First-principles data

The (012) surface of Cs2In2(Te4O10)(TeO3)2 (P-1) (ending in O over half a plane of Te and Cs, from the bulk band edges) was studied in DFT-HSE06, where its surface EA equals 2.30 eV.